PuCo2Si2 in I4/mmm | r²SCAN | interband part of Im ε(ω) at a photon energy of 0.5 eV 22 | interband part of Im ε(ω) at a photon energy of 0.75 eV 38 | interband part of Im ε(ω) at a photon energy of 1 eV 45 | interband part of Im ε(ω) at a photon energy of 1.25 eV 43 | interband part of Im ε(ω) at a photon energy of 1.5 eV 31 | interband part of Im ε(ω) at a photon energy of 2 eV 20
orthorhombic Ba2CuGeSi2 in #69 | r²SCAN | interband part of Im ε(ω) at a photon energy of 0.5 eV 10 | interband part of Im ε(ω) at a photon energy of 0.75 eV 17 | interband part of Im ε(ω) at a photon energy of 1 eV 17 | interband part of Im ε(ω) at a photon energy of 1.25 eV 13 | interband part of Im ε(ω) at a photon energy of 1.5 eV 13 | interband part of Im ε(ω) at a photon energy of 2 eV 13
rhombohedral AuZnBi in #166 | r²SCAN+rVV10 | interband part of Im ε(ω) at a photon energy of 3 eV 6.2 | interband part of Im ε(ω) at a photon energy of 5 eV 4.1
Cu4Au3Ga2 in C2/m | r²SCAN | interband part of Im ε(ω) at a photon energy of 3 eV 9.6 | interband part of Im ε(ω) at a photon energy of 5 eV 5.6
tetragonal TaPd2Pt in #139 | r²SCAN | interband part of Im ε(ω) at a photon energy of 3 eV 38 | interband part of Im ε(ω) at a photon energy of 5 eV 9.3
Ca2Zn5Al in Cmcm | r²SCAN | interband part of Im ε(ω) at a photon energy of 3 eV 8.3 | interband part of Im ε(ω) at a photon energy of 5 eV 4.4
trigonal ScTi3Sn2C2 in #156 | r²SCAN | interband part of Im ε(ω) at a photon energy of 0.5 eV 51 | interband part of Im ε(ω) at a photon energy of 0.75 eV 39 | interband part of Im ε(ω) at a photon energy of 1 eV 28 | interband part of Im ε(ω) at a photon energy of 1.25 eV 19 | interband part of Im ε(ω) at a photon energy of 1.5 eV 19 | interband part of Im ε(ω) at a photon energy of 2 eV 19
orthorhombic MnRh in #65 | r²SCAN | interband part of Im ε(ω) at a photon energy of 0.5 eV 67 | interband part of Im ε(ω) at a photon energy of 0.75 eV 52 | interband part of Im ε(ω) at a photon energy of 1 eV 43 | interband part of Im ε(ω) at a photon energy of 1.25 eV 41 | interband part of Im ε(ω) at a photon energy of 1.5 eV 44 | interband part of Im ε(ω) at a photon energy of 2 eV 34
orthorhombic Nb3CrRu2 in #65 | r²SCAN | interband part of Im ε(ω) at a photon energy of 0.5 eV 86 | interband part of Im ε(ω) at a photon energy of 0.75 eV 54 | interband part of Im ε(ω) at a photon energy of 1 eV 42 | interband part of Im ε(ω) at a photon energy of 1.25 eV 36 | interband part of Im ε(ω) at a photon energy of 1.5 eV 36 | interband part of Im ε(ω) at a photon energy of 2 eV 42
tetragonal Zr2AgIn in #139 | r²SCAN | interband part of Im ε(ω) at a photon energy of 3 eV 13 | interband part of Im ε(ω) at a photon energy of 5 eV 8.0
hexagonal ordered Rb0.5Na0.5Tl2 in #191 | r²SCAN | interband part of Im ε(ω) at a photon energy of 0.5 eV 12 | interband part of Im ε(ω) at a photon energy of 0.75 eV 13 | interband part of Im ε(ω) at a photon energy of 1 eV 23 | interband part of Im ε(ω) at a photon energy of 1.25 eV 32 | interband part of Im ε(ω) at a photon energy of 1.5 eV 28 | interband part of Im ε(ω) at a photon energy of 2 eV 21
InZrS2 in P3m1 | r²SCAN+rVV10 | interband part of Im ε(ω) at a photon energy of 0.5 eV 12 | interband part of Im ε(ω) at a photon energy of 0.75 eV 19 | interband part of Im ε(ω) at a photon energy of 1 eV 18 | interband part of Im ε(ω) at a photon energy of 1.25 eV 5.5 | interband part of Im ε(ω) at a photon energy of 1.5 eV 2.4 | interband part of Im ε(ω) at a photon energy of 2 eV 3.6
La2Ni5Si3 in Ibam | r²SCAN | interband part of Im ε(ω) at a photon energy of 3 eV 9.8 | interband part of Im ε(ω) at a photon energy of 5 eV 8.0
Sc2Mg2Ag2AuZn in P-4m2 | r²SCAN | interband part of Im ε(ω) at a photon energy of 0.5 eV 87 | interband part of Im ε(ω) at a photon energy of 0.75 eV 49 | interband part of Im ε(ω) at a photon energy of 1 eV 27 | interband part of Im ε(ω) at a photon energy of 1.25 eV 18 | interband part of Im ε(ω) at a photon energy of 1.5 eV 9.8 | interband part of Im ε(ω) at a photon energy of 2 eV 7.9
rhombohedral Sr2Rh5B2 in #166 | r²SCAN | interband part of Im ε(ω) at a photon energy of 0.5 eV 69 | interband part of Im ε(ω) at a photon energy of 0.75 eV 46 | interband part of Im ε(ω) at a photon energy of 1 eV 41 | interband part of Im ε(ω) at a photon energy of 1.25 eV 27 | interband part of Im ε(ω) at a photon energy of 1.5 eV 18 | interband part of Im ε(ω) at a photon energy of 2 eV 13
KInGe in P4/nmm | r²SCAN | interband part of Im ε(ω) at a photon energy of 3 eV 14 | interband part of Im ε(ω) at a photon energy of 5 eV 4.1